Simulation summary

PBEsol+SOC run on AuAlClBr3, Br-site Se (site 2 of 3) in a sheet, 1 in 18 finished: net magnetic moment of the simulation cell (spin only) = 0.994 μB, largest local magnetic moment (spin contribution) = 0.353 μB, maximum on-site orbital magnetic moment (absolute value) = 0.128 μB
DFT (r2SCAN) run on tetragonal Hf2SiGeO8 (I-4m2) finished: bulk modulus K = 234 GPa
r2SCAN+U run on orthorhombic Ni3(AsO4)2 (Cmce), (110) slab finished: surface energy = 1.22 J/m²
hybrid DFT (HSE06) run on rhombohedral Zn7S6Se (R3m), neutral S-site vacancy (site 3 of 6), 42-atom cell finished: calculated widest band gap in the vicinity of the Fermi level = 2.507 eV, calculated HOMO-LUMO gap = 2.507 eV